{"compound": "La4N2STe2", "space_group": "C2/m, No. 12", "method": "HSE06+SOC", "intrinsic conductivity normalised by the relaxation time τ at 600 K [×10¹⁸ per Ω m s]": 0.00015, "intrinsic conductivity normalised by the relaxation time τ at 900 K [×10¹⁸ per Ω m s]": 0.0094}